| Crystal | Symmetry | System | Functional | Result |
|---|---|---|---|---|
| α-TeO$_2$ | P4$_1$2$_1$2, No. 92 | point defect $\mathrm{Li_{Te}}$, 25% Li doping | r2SCAN | a-axis length 5.113 Å; cell length c 6.095 Å; mean distance between the dopant and its 4 nearest neighbours 2.027 Å; atomic volume change ΔΩ/Ω$_0$ -13.41 % |
| NaCuCl$_3$ | P$\bar{1}$, No. 2 | - | r2SCAN+U+rVV10 | formation energy relative to the convex hull 36 meV per atom; crystallographic density D$_x$ 2.87 g cm⁻³ |